First-principles data

| formula | symmetry | functional | remark | E − E(R-3m) [meV/atom] |
|---|---|---|---|---|
| Ba$_2$Rh$_2$Zn | Immm | DFT-r2SCAN | doubtful | 14.39 |